{"compound": "orthorhombic PtPd2Rh2", "space_group": "Cmcm, orthorhombic", "method": "r²SCAN", "energy above hull [meV/atom]": 17, "cohesive energy [eV/atom]": 4.96, "states at Fermi level [per eV per atom]": 1.50, "unenhanced Sommerfeld coefficient [mJ/(mol K²)]": 17.65, "density [g/cm³]": 14.05, "formation energy with spin-orbit coupling [eV/atom]": -0.010}
{"compound": "rhombohedral La8Ge3AsTe4", "space_group": "R-3m, rhombohedral", "method": "r2SCAN+rVV10", "energy above hull [meV/atom]": 0.0, "cohesive energy [eV/atom]": 5.31, "states at Fermi level [per eV per atom]": 0.20, "unenhanced Sommerfeld coefficient [mJ/(mol K²)]": 7.5, "density [g/cm³]": 6.16, "formation energy with spin-orbit coupling [eV/atom]": -1.611}
{"compound": "cubic AlCu4", "space_group": "P213, cubic", "method": "r²SCAN", "energy above hull [meV/atom]": 39, "cohesive energy [eV/atom]": 3.96, "states at Fermi level [per eV per atom]": 0.26, "unenhanced Sommerfeld coefficient [mJ/(mol K²)]": 3.10, "density [g/cm³]": 7.66}
{"compound": "orthorhombic Mn2Tb", "space_group": "Cmcm, orthorhombic", "method": "r²SCAN", "energy above hull [meV/atom]": 10, "states at Fermi level [per eV per atom]": 0.82, "unenhanced Sommerfeld coefficient [mJ/(mol K²)]": 5.79, "density [g/cm³]": 7.57, "net moment without 4f moments [μB per formula unit]": 0.02}
{"compound": "rhombohedral AgRh2B", "space_group": "R-3m, rhombohedral", "method": "r²SCAN", "energy above hull [meV/atom]": 87, "cohesive energy [eV/atom]": 5.13, "states at Fermi level [per eV per atom]": 0.49, "unenhanced Sommerfeld coefficient [mJ/(mol K²)]": 4.60, "density [g/cm³]": 10.35}
{"compound": "tetragonal Al4ZnNi2Zr", "space_group": "I4/mmm, tetragonal", "method": "r²SCAN", "energy above hull [meV/atom]": 35, "cohesive energy [eV/atom]": 4.42, "states at Fermi level [per eV per atom]": 0.40, "unenhanced Sommerfeld coefficient [mJ/(mol K²)]": 7.60, "density [g/cm³]": 5.51}
{"compound": "orthorhombic Ru2CoMn3As3", "space_group": "Amm2, orthorhombic", "method": "r²SCAN", "energy above hull [meV/atom]": 30, "cohesive energy [eV/atom]": 4.30, "states at Fermi level [per eV per atom]": 0.38, "unenhanced Sommerfeld coefficient [mJ/(mol K²)]": 8.10, "density [g/cm³]": 8.46}
{"compound": "cubic Fe4TiSc", "space_group": "F-43m, cubic", "method": "r²SCAN", "energy above hull [meV/atom]": 0.0, "cohesive energy [eV/atom]": 4.78, "states at Fermi level [per eV per atom]": 0.41, "unenhanced Sommerfeld coefficient [mJ/(mol K²)]": 5.76, "density [g/cm³]": 6.27}
{"compound": "hexagonal Ga2Ni3Y", "space_group": "P-62m, hexagonal", "method": "r²SCAN", "energy above hull [meV/atom]": 0.0, "cohesive energy [eV/atom]": 4.53, "states at Fermi level [per eV per atom]": 0.59, "unenhanced Sommerfeld coefficient [mJ/(mol K²)]": 8.28, "density [g/cm³]": 7.58}
{"compound": "Ca3Th2UN6", "space_group": "C2/m", "method": "r²SCAN", "energy above hull [meV/atom]": 37, "cohesive energy [eV/atom]": 5.95, "states at Fermi level [per eV per atom]": 0.33, "unenhanced Sommerfeld coefficient [mJ/(mol K²)]": 9.4, "density [g/cm³]": 7.79, "formation energy with spin-orbit coupling [eV/atom]": -1.605}
{"compound": "MgZn4Sn", "space_group": "F-43m", "method": "r²SCAN", "energy above hull [meV/atom]": 126, "cohesive energy [eV/atom]": 1.77, "states at Fermi level [per eV per atom]": 0.32, "unenhanced Sommerfeld coefficient [mJ/(mol K²)]": 4.56, "density [g/cm³]": 6.44, "formation energy with spin-orbit coupling [eV/atom]": 0.040}
{"compound": "rhombohedral Co3NiAs3S5", "space_group": "R3, rhombohedral", "method": "r²SCAN", "energy above hull [meV/atom]": 52, "cohesive energy [eV/atom]": 3.93, "states at Fermi level [per eV per atom]": 0.26, "unenhanced Sommerfeld coefficient [mJ/(mol K²)]": 7.4, "density [g/cm³]": 5.90}